DFT results

Within GGA-PBEsol, Ta<sub>4</sub>Pt<sub>3</sub> (P6/mmm, hexagonal) is found to have a cell volume V (Z = 1) of 115.3 Å³. K<sub>2</sub>CuRhBr<sub>6</sub> (Fm-3m, cubic) was studied in r²SCAN+rVV10, where its cell volume V (Z = 4) equals 1058 Å³. Within r²SCAN, Y<sub>3</sub>NpGe<sub>3</sub> (R3c, rhombohedral) is found to have a cell volume V (hexagonal axes, 42 atoms) of 1053 Å³. Within MACE-MPA-0 (machine-learned potential), TiMoAl<sub>2</sub> (Imm2, orthorhombic) is found to have a cell volume V of 124.3 Å³ and a number of formula units Z of 2. Within r²SCAN, Sc<sub>2</sub>S<sub>3</sub> (Fddd, orthorhombic) is found to have a cell volume V (80 atoms) of 1708 Å³ and a volume per atom of 21.35 Å³. Be<sub>2</sub>VO<sub>3</sub>F<sub>3</sub> (I2<sub>1</sub>2<sub>1</sub>2<sub>1</sub>, orthorhombic) was studied in r²SCAN, where its cell volume V equals 529.2 Å³, its number of atoms in the cell equals 36 and its volume per atom equals 14.70 Å³. cubic TiAl<sub>3</sub> was studied in GGA-PBEsol, where its cell volume V equals 61.55 Å³ and its number of formula units Z equals 1. Ba<sub>9</sub>Nb<sub>2</sub>(N<sub>3</sub>)N<sub>9</sub> (P-1, triclinic) was studied in r²SCAN, where its cell volume V equals 967.8 Å³ and its number of formula units Z equals 2. Sc<sub>6</sub>CuIn<sub>3</sub> (P2<sub>1</sub>/m, monoclinic) was studied in r²SCAN, where its cell volume V (20 atoms) equals 435.2 Å³. Within GGA-PBEsol, LuTaO4 (Cmmm) is found to have a cell volume V (12 atoms) of 153.0 Å³ and a volume per atom of 12.75 Å³. AgCu<sub>2</sub>SbTe<sub>4</sub> (I-42m, tetragonal) was studied in GGA-PBEsol, where its cell volume V equals 458.7 Å³, its number of formula units Z equals 2 and its volume per atom equals 28.67 Å³. Within rev-vdW-DF2, Cs2LiGaP2 (Ibam) is found to have a cell volume V (Z = 4) of 645.6 Å³. Tm<sub>2</sub>ZrO<sub>5</sub> (Cmcm, orthorhombic) was studied in r²SCAN0, where its cell volume V equals 474.6 Å³ and its number of atoms in the cell equals 32. Within PBE+U, LiFeAlF<sub>6</sub> (P321, trigonal) is found to have a cell volume V (27 atoms) of 298.6 Å³. Within MACE-MPA-0 (machine-learned potential), Zn<sub>4</sub>SeTe<sub>3</sub> (P-4m2, tetragonal) is found to have a cell volume V of 226.3 Å³, a number of formula units Z of 1 and a volume per atom of 28.29 Å³. Within HSE06+D3, SiAs<sub>2</sub>Te<sub>4</sub> (R-3m, rhombohedral) is found to have a cell volume V (hexagonal axes) of 529.0 Å³ and a number of formula units Z of 3.